First-principles data

FeCo3Ni3 (P63/m)
functional: DFT (r2SCAN)
magnetization μ_0M (r2SCAN): 1.58 T